1. ScRh<sub>2</sub>Sn (No. 139): r²SCAN absorption cross section per unit volume of a small sphere in water from 400 to 700 nm 15 μm²/μm³, absorption cross section per unit volume of a small sphere in water from 700 to 1350 nm 4.7 μm²/μm³
2. PtTe2 (P-3m1): r2SCAN+rVV10 absorption cross section per unit volume of a small sphere in water from 400 to 700 nm 14 μm²/μm³, absorption cross section per unit volume of a small sphere in water from 700 to 1350 nm 4.1 μm²/μm³
3. LiSr<sub>2</sub>AlSi<sub>2</sub> (No. 72): r²SCAN absorption cross section per unit volume of a small sphere in water from 400 to 700 nm 9.1 μm²/μm³, absorption cross section per unit volume of a small sphere in water from 700 to 1350 nm 2.1 μm²/μm³
4. ThNiSi (No. 109): r²SCAN absorption cross section per unit volume of a small sphere in water from 400 to 700 nm 14 μm²/μm³, absorption cross section per unit volume of a small sphere in water from 700 to 1350 nm 6.2 μm²/μm³